optPBE-vdW predicts that Y2MnAl4Ge2 (space group I4/mmm) (remark: another spin order may be lower) has a total magnetic moment of 1.35 μB/formula unit.